Computed values

Zn<sub>15</sub>Ir in P-6m2, No. 187 / r2SCAN / interband contribution to ε<sub>2</sub> at 3 eV: 21 / interband contribution to ε<sub>2</sub> at 5 eV: 4.3
Sr3Pd2Pt7 in R-3m / r2SCAN / interband contribution to ε<sub>2</sub> at 0.5 eV: 63 / interband contribution to ε<sub>2</sub> at 0.75 eV: 47 / interband contribution to ε<sub>2</sub> at 1 eV: 45 / interband contribution to ε<sub>2</sub> at 1.25 eV: 31 / interband contribution to ε<sub>2</sub> at 1.5 eV: 32 / interband contribution to ε<sub>2</sub> at 2 eV: 22
thiospinel copper thiochromite / r2SCAN / interband contribution to ε<sub>2</sub> at 3 eV: 7.5 / interband contribution to ε<sub>2</sub> at 5 eV: 4.5
CuNiMg<sub>6</sub> in Amm2, No. 38 / r2SCAN / interband contribution to ε<sub>2</sub> at 0.5 eV: 66 / interband contribution to ε<sub>2</sub> at 0.75 eV: 36 / interband contribution to ε<sub>2</sub> at 1 eV: 40 / interband contribution to ε<sub>2</sub> at 1.25 eV: 49 / interband contribution to ε<sub>2</sub> at 1.5 eV: 35 / interband contribution to ε<sub>2</sub> at 2 eV: 19
Zn<sub>4</sub>La<sub>3</sub>Ge<sub>2</sub> in C2/m, No. 12 / r2SCAN / interband contribution to ε<sub>2</sub> at 0.5 eV: 31 / interband contribution to ε<sub>2</sub> at 0.75 eV: 36 / interband contribution to ε<sub>2</sub> at 1 eV: 28 / interband contribution to ε<sub>2</sub> at 1.25 eV: 23 / interband contribution to ε<sub>2</sub> at 1.5 eV: 21 / interband contribution to ε<sub>2</sub> at 2 eV: 19
NbHfSi<sub>2</sub>P<sub>2</sub> in P4mm, No. 99 / r2SCAN / interband contribution to ε<sub>2</sub> at 3 eV: 25 / interband contribution to ε<sub>2</sub> at 5 eV: 16
Zn<sub>2</sub>ScBa in P4/mmm, No. 123 / r2SCAN / interband contribution to ε<sub>2</sub> at 0.5 eV: 35 / interband contribution to ε<sub>2</sub> at 0.75 eV: 35 / interband contribution to ε<sub>2</sub> at 1 eV: 19 / interband contribution to ε<sub>2</sub> at 1.25 eV: 15 / interband contribution to ε<sub>2</sub> at 1.5 eV: 18 / interband contribution to ε<sub>2</sub> at 2 eV: 16
Ga<sub>2</sub>La<sub>2</sub>Ge in C2/m, No. 12 / r2SCAN / interband contribution to ε<sub>2</sub> at 3 eV: 14 / interband contribution to ε<sub>2</sub> at 5 eV: 8.4
Au<sub>4</sub>PdCa<sub>5</sub> in P4/mmm, No. 123 / r2SCAN / interband contribution to ε<sub>2</sub> at 3 eV: 4.9 / interband contribution to ε<sub>2</sub> at 5 eV: 5.4
Zr2Ru5AlSi2 in P4/mbm / r2SCAN / interband contribution to ε<sub>2</sub> at 0.5 eV: 22 / interband contribution to ε<sub>2</sub> at 0.75 eV: 9.5 / interband contribution to ε<sub>2</sub> at 1 eV: 9.5 / interband contribution to ε<sub>2</sub> at 1.25 eV: 15 / interband contribution to ε<sub>2</sub> at 1.5 eV: 23 / interband contribution to ε<sub>2</sub> at 2 eV: 24
IrCo<sub>3</sub> in I4/mmm, No. 139 / r2SCAN / interband contribution to ε<sub>2</sub> at 0.5 eV: 65 / interband contribution to ε<sub>2</sub> at 0.75 eV: 42 / interband contribution to ε<sub>2</sub> at 1 eV: 33 / interband contribution to ε<sub>2</sub> at 1.25 eV: 33 / interband contribution to ε<sub>2</sub> at 1.5 eV: 32 / interband contribution to ε<sub>2</sub> at 2 eV: 25
AgPt<sub>5</sub>P in P4/mmm, No. 123 / r2SCAN / interband contribution to ε<sub>2</sub> at 0.5 eV: 90 / interband contribution to ε<sub>2</sub> at 0.75 eV: 44 / interband contribution to ε<sub>2</sub> at 1 eV: 32 / interband contribution to ε<sub>2</sub> at 1.25 eV: 26 / interband contribution to ε<sub>2</sub> at 1.5 eV: 30 / interband contribution to ε<sub>2</sub> at 2 eV: 24